Compound, Symmetry, Theory, Unit cell volume (Z = 2) [Å³]
Cu3Pt, "I4/mmm, No. 139", r2SCAN, 100.2